DFT results

[r²SCAN] Sr₄YMg₅ (space group P4/mmm): total magnetic moment per formula unit = 0.24 μ_B
[MGGAC] BiCrBr₆ (space group C2): total magnetic moment per formula unit = 3.00 μ_B
[rev-vdW-DF2] BiF₃ (space group Cmcm): total magnetic moment per formula unit = 0.00 μ_B
[r²SCAN] K2NaPuF6 (space group Fm-3m) (remark: the magnetic order is undecided): total magnetic moment per formula unit = 5.0 μ_B
[rVV10] VSe₂ (space group R3m) (remark: other calculations of this phase find no net moment): total magnetic moment per formula unit = 0.94 μ_B
[r²SCAN] ZnSc₂Al₂O₇ (space group Pm): total magnetic moment per formula unit = 0.00 μ_B
[r²SCAN] PtAuInSn (space group P3m1): total magnetic moment per formula unit = 0.00 μ_B
[r²SCAN+rVV10] SbAsSe₃ (space group P3m1): total magnetic moment per formula unit = 0.00 μ_B